Calculated properties

At the DFT-r2SCAN level, RhIr5B4 (C2/m) shows a cell volume per atom of 11.7 Å³ per atom.

According to DFT-r2SCAN, LaNiIn (P-62m) has a number of electrons in occupied 5d states per La atom of 2.3, a La 5d-band center vs. E_F (occupied states) of -2.06 eV, a number of electrons in occupied 4f states per La atom of 0.2, a La 4f-band center vs. E_F (occupied states) of -1.21 eV, a number of electrons in occupied 3d states per Ni atom of 8.9 and a Ni 3d-band center vs. E_F (occupied states) of -1.58 eV.